DFT results

* orthorhombic Ga5AlAs6 (C222): PBEsol volume 22.7 Å³/atom
* TaNiGa (F-43m): r2SCAN largest shear thickness coupling k2 0.2 %, largest clamped film e31f 0.24 C/m², largest harvesting figure 0.22 GPa
* trigonal SrAlRuO6 (P312): r2SCAN largest spin moment within a sphere 0.53 μB
* trigonal Mo2CrRuN4 (P3m1), P3m1 site ordering, fraction of unlike pairs = 4%: PBEsol formation energy -0.33 eV/atom